r2SCAN predicts that intermetallic MgHfIrAl (F-43m, cubic) has an electrons per atom (filled shells, Hf 5d) of 3.5, a band centre from the valence band top (filled shells, Hf 5d) of -2.25 eV, an electrons per atom (filled shells, Ir 5d) of 8.0, a band centre from the valence band top (filled shells, Ir 5d) of -2.88 eV, an electrons per atom (filled shells, Al 3p) of 2.8 and a band centre from the valence band top (filled shells, Al 3p) of -2.94 eV.
r2SCAN predicts that Ni3Sn (Pmmn) has a mean Bader charge (Ni) of -0.18 e and a mean Bader charge (Sn) of 0.53 e.
r²SCAN+U+rVV10 gives C10H16CoO10 (P-1) (remark: without LO-TO splitting) a top optical phonon of 3573 cm-1.
PET-OMat-S (machine-learned potential) gives barium platinum telluride (BaPtTe) (P-6m2, hexagonal) a lowest optical phonon at the zone centre (negative if imaginary) of 47.74 cm⁻¹.
r²SCAN+rVV10 predicts that gallium telluride (Ga2Te5) (I4/m, tetragonal) (at 600 K) has a median free path (heat carriers) of 27 nm, a median speed (heat carriers) of 1.6 km/s and a median lifetime (heat carriers) of 16 ps.
HSE06 gives Cs2Hg6S7 (P42nm) a calculated band gap of 1.53 eV. Experimentally, Cs2Hg6S7 (P42nm) has a band gap of 1.61 eV.
r2SCAN predicts that lithium protactinium selenide (Li4PaSe4) (C2/m, monoclinic) has a mean Bader basin volume (Li) of 4.0 Å³, a mean Bader basin volume (Pa) of 21.2 Å³ and a mean Bader basin volume (Se) of 44.5 Å³.
r²SCAN+rVV10 predicts that Cu2CdSnTe2Se2 (Fmm2, orthorhombic) has a nearest neighbours (Cu–Se) of 2.43 Å, a nearest neighbours (Cu–Te) of 2.55 Å, a nearest neighbours (Sn–Se) of 2.61 Å and a nearest neighbours (Cd–Se) of 2.67 Å.
r2SCAN predicts that intermetallic AcGa (Cmcm, orthorhombic) has an interband ε2 (3 eV) of 13 and an interband ε2 (5 eV) of 4.5.
r2SCAN predicts that SmCuO2 (R-3m) has an electrons per atom (filled shells, Sm 5d) of 1.3, a band centre from the valence band top (filled shells, Sm 5d) of -3.57 eV, an electrons per atom (filled shells, Cu 3d) of 9.6, a band centre from the valence band top (filled shells, Cu 3d) of -0.99 eV, an electrons per atom (filled shells, O 2p) of 5.0 and a band centre from the valence band top (filled shells, O 2p) of -3.43 eV.
r²SCAN with HSE06 band edges gives C on O's site in Sr4Cu2O7 (P21/c) (site 4e at 0.0 0.51 0.77, in equilibrium with the phases into which the crystal would decompose) (remark: further charges may be stable) a formation energy with Fermi level in mid gap of 6.96 eV.
MS-B86bl gives intermetallic NbNi2Al (P4/mmm, tetragonal) a density of states within about 0.2 eV of the Fermi level of 0.695 states/eV per atom and a mean Fermi velocity of 4.231 10⁵ m/s.
PET-OMat-S (machine-learned potential) gives lanthanum niobium germanide (LaNbGe) (P4/nmm, tetragonal) an energy of formation of -0.56 eV/atom.
MACE-MPA-0 (machine-learned potential) predicts that intermetallic Ti2Cu7 (C2/m, monoclinic) has a shear modulus (Hill average) of 48.94 GPa, a Young's modulus (Hill average) of 131.1 GPa, a Poisson's ratio (Hill average) of 0.340, a longitudinal speed of sound in a polycrystal of 5.159 km/s, a transverse speed of sound in a polycrystal of 2.543 km/s and an elastic Debye temperature of 359.9 K.
HSE06 gives O 1s in barium niobium oxide (BaNb2O6) (C222_1, orthorhombic) a binding energy from the valence band top of 526.24 eV.
HSE06 predicts that strontium bismuth selenide (Sr4Bi6Se13) (P2_1/m, monoclinic) has a calculated least direct gap of 0.89 eV, a calculated band gap with spin-orbit coupling of 0.47 eV and a calculated least direct gap with spin-orbit coupling of 0.47 eV.